Pb<sub>2</sub>AsI in #166 by r2SCAN+rVV10 -> mean atomic volume 32.6 Å3/atom
sillenite Bi<sub>12</sub>TiO<sub>20</sub> (100), terminated by 2 O, with Bi<sub>2</sub>O<sub>2</sub> beneath, from the bulk band edges by r2SCAN -> surface ionization energy 5.93 eV
IrPd7Pt4 in P-3m1 by r2SCAN -> DOS at E<sub>F</sub> with SOC 1.55 per eV per atom
LaNi<sub>8</sub> in #166 by r2SCAN -> net magnetic moment μ 0.47 μB/atom